Simulation summary

formula, symmetry, theory, result
triclinic C6H6Ga2F2O4, P-1, HSE06+D3, calculated direct band gap 4.681 eV
hexagonal FeInO3, P63/mmc, LDA+U, spin-spiral rotation angle per unit length (generalized Bloch theorem) 718 ° per nm
Ag2GeSiTe4, Fmm2, r2SCAN+rVV10, elastic modulus c44 10.3 GPa; elastic modulus c55 16.9 GPa; elastic modulus c66 9.8 GPa
Ca2CeThN4, P2/m, r2SCAN meta-GGA, E_hull 12 meV atom⁻¹; cohesive energy 5.72 eV/atom; ρ_calc 6.48 g cm⁻³; ΔHf (incl. SOC) -1.574 eV/atom
rhombohedral Co3Sc2Si, R-3m, r2SCAN + SOC, orbital moment per Co atom (M ∥ c) 0.054 Bohr magnetons; orbital magnetic moment of cobalt with spins along the a axis 0.055 Bohr magnetons
Sc3Ni8Ga, R3m, r2SCAN meta-GGA, ε′(633 nm) -8.3; imaginary permittivity ε″ at 633 nm 20
AuBrCl, P21/c, r2SCAN+rVV10, min. interlayer contact length 3.75 Å
rhombohedral SnPbK2Cl6, R3, MACE-MPA-0 (machine-learned potential), GH 4.58 GPa; Hill-averaged Young's modulus 12.50 GPa; elastic stiffness c11 21.67 GPa; elastic stiffness c12 14.20 GPa; elastic stiffness c13 13.26 GPa; elastic stiffness c33 16.91 GPa